First-principles data

- Mg6NiO8 (space group Fm-3m): r2SCAN+U isochoric heat capacity (50 K) 8 J/(mol K), isochoric heat capacity (100 K) 57 J/(mol K), isochoric heat capacity (200 K) 190 J/(mol K), isochoric heat capacity (298 K) 267 J/(mol K), isochoric heat capacity (600 K) 342 J/(mol K), isochoric heat capacity (1000 K) 362 J/(mol K)
- NbPd2Zn (space group P4/mmm): r2SCAN meta-GGA energy above hull 5 meV/atom, cohesive energy 4.49 eV/atom, states at Fermi level 0.47 per eV per atom, unenhanced Sommerfeld coefficient 4.40 mJ/(mol K²), density 10.27 g/cm³
- TiNiPtIn (space group F-43m): r2SCAN meta-GGA energy above hull 103 meV/atom, cohesive energy 4.92 eV/atom, states at Fermi level 0.82 per eV per atom, unenhanced Sommerfeld coefficient 7.72 mJ/(mol K²), density 11.21 g/cm³, formation energy with spin-orbit coupling -0.559 eV/atom
- Y3Co2Ga (space group P4/mmm), biaxially strained by -2.25% in the (001) plane: PBEsol+DMFT electronic heat capacity coefficient γ 24.882 mJ/(mol K²)
- PtTiMoS6 (space group P3m1): PBEsol+DMFT electronic heat capacity coefficient γ 3.519 mJ/(mol K²)
- La2In3Ge3 (space group Pmmm): r2SCAN meta-GGA energy above hull 81 meV/atom, cohesive energy 3.84 eV/atom, states at Fermi level 0.51 per eV per atom, unenhanced Sommerfeld coefficient 9.52 mJ/(mol K²), density 7.14 g/cm³
- MoInO4 (space group I41md): PBEsol+DMFT electronic heat capacity coefficient γ 14.346 mJ/(mol K²)
- Rh2InSn2 (space group Pmmn): r2SCAN meta-GGA energy above hull 44 meV/atom, cohesive energy 4.39 eV/atom, states at Fermi level 0.42 per eV per atom, unenhanced Sommerfeld coefficient 5.00 mJ/(mol K²), density 9.55 g/cm³, formation energy with spin-orbit coupling -0.426 eV/atom